{"formula": "CoPt2S4", "sg": "Imma, orthorhombic", "xc": "r²SCAN", "real relative permittivity (n² − k²) at 633 nm": 4.2, "imaginary relative permittivity (2nk) at 633 nm": 22}
{"formula": "TiPd2In2", "sg": "Pmmn, orthorhombic", "xc": "r²SCAN", "real relative permittivity (n² − k²) at 633 nm": -0.55, "imaginary relative permittivity (2nk) at 633 nm": 21}
{"formula": "CaGaTeO5", "sg": "C2/c, monoclinic", "xc": "r²SCAN", "real relative permittivity (n² − k²) at 633 nm": 3.5, "imaginary relative permittivity (2nk) at 633 nm": 0.04}
{"formula": "Sc8CP3S4", "sg": "R-3m, rhombohedral", "xc": "r²SCAN", "real relative permittivity (n² − k²) at 633 nm": 7.8, "imaginary relative permittivity (2nk) at 633 nm": 5.2}
{"formula": "Cu4ScS4", "sg": "I-42m", "xc": "r²SCAN", "real relative permittivity (n² − k²) at 633 nm": 6.5, "imaginary relative permittivity (2nk) at 633 nm": 0.73}
{"formula": "LaRu2Ga2B", "sg": "P4/mmm", "xc": "r²SCAN", "real relative permittivity (n² − k²) at 633 nm": 3.7, "imaginary relative permittivity (2nk) at 633 nm": 17}
{"formula": "Sc2MgAl", "sg": "Fm-3m, cubic", "xc": "r²SCAN", "real relative permittivity (n² − k²) at 633 nm": -2.6, "imaginary relative permittivity (2nk) at 633 nm": 21}
{"formula": "Ba3Pd2Bi7", "sg": "Cmmm, orthorhombic", "xc": "r²SCAN+rVV10", "real relative permittivity (n² − k²) at 633 nm": -4.2, "imaginary relative permittivity (2nk) at 633 nm": 18}
{"formula": "YCu9In2", "sg": "R-3m, rhombohedral", "xc": "r²SCAN", "real relative permittivity (n² − k²) at 633 nm": -12, "imaginary relative permittivity (2nk) at 633 nm": 17}
{"formula": "Zn2InGa2", "sg": "P4/mbm, tetragonal", "xc": "r²SCAN", "real relative permittivity (n² − k²) at 633 nm": -49, "imaginary relative permittivity (2nk) at 633 nm": 13}
{"formula": "Ti6GaC4", "sg": "Cmcm", "xc": "r²SCAN", "real relative permittivity (n² − k²) at 633 nm": 7.3, "imaginary relative permittivity (2nk) at 633 nm": 20}
{"formula": "Ti4Co3Ni", "sg": "R-3m, rhombohedral", "xc": "r²SCAN", "real relative permittivity (n² − k²) at 633 nm": 7.3, "imaginary relative permittivity (2nk) at 633 nm": 16}
{"formula": "RuBiAs", "sg": "P2_1/c, monoclinic", "xc": "r²SCAN", "real relative permittivity (n² − k²) at 633 nm": 9.4, "imaginary relative permittivity (2nk) at 633 nm": 20}
{"formula": "YScZn4", "sg": "P6/mmm, hexagonal", "xc": "r²SCAN", "real relative permittivity (n² − k²) at 633 nm": -6.7, "imaginary relative permittivity (2nk) at 633 nm": 12}
{"formula": "Fe2CrAl", "sg": "P4mm", "xc": "r²SCAN", "real relative permittivity (n² − k²) at 633 nm": 2.6, "imaginary relative permittivity (2nk) at 633 nm": 24}
{"formula": "Ta3NbFe2", "sg": "P4/mmm", "xc": "r²SCAN", "real relative permittivity (n² − k²) at 633 nm": -4.2, "imaginary relative permittivity (2nk) at 633 nm": 22}
{"formula": "Ba2AgGa3", "sg": "Fmmm, orthorhombic", "xc": "r²SCAN", "real relative permittivity (n² − k²) at 633 nm": -5.0, "imaginary relative permittivity (2nk) at 633 nm": 8.8}
{"formula": "Ta2NiIr", "sg": "I4/mmm", "xc": "r²SCAN", "real relative permittivity (n² − k²) at 633 nm": -1.2, "imaginary relative permittivity (2nk) at 633 nm": 33}
{"formula": "YbBi2", "sg": "Cmcm, orthorhombic", "xc": "r²SCAN+rVV10", "real relative permittivity (n² − k²) at 633 nm": -7.4, "imaginary relative permittivity (2nk) at 633 nm": 18}
{"formula": "SrGeP", "sg": "P4/nmm, tetragonal", "xc": "r²SCAN+rVV10", "real relative permittivity (n² − k²) at 633 nm": 8.4, "imaginary relative permittivity (2nk) at 633 nm": 10}
{"formula": "PtSn", "sg": "Pnma, orthorhombic", "xc": "r²SCAN", "real relative permittivity (n² − k²) at 633 nm": 3.5, "imaginary relative permittivity (2nk) at 633 nm": 29}
{"formula": "La2Pt3Ga4Sn", "sg": "P-4m2", "xc": "r²SCAN", "real relative permittivity (n² − k²) at 633 nm": -3.3, "imaginary relative permittivity (2nk) at 633 nm": 18}
{"formula": "BaPdAl", "sg": "P2_13, cubic", "xc": "r²SCAN", "real relative permittivity (n² − k²) at 633 nm": -1.3, "imaginary relative permittivity (2nk) at 633 nm": 20}
{"formula": "Ba2MgAu3Ge4", "sg": "P-4m2, tetragonal", "xc": "r²SCAN", "real relative permittivity (n² − k²) at 633 nm": -0.54, "imaginary relative permittivity (2nk) at 633 nm": 10}